Simulation summary

We ran r2SCAN on Zr dissolved in Pd at 850 K and found that its intergranular segregation free energy is 0.013 eV, its segregation energy at the most favourable site is -0.198 eV and its volume change per dissolved impurity atom is 4.656 Å³.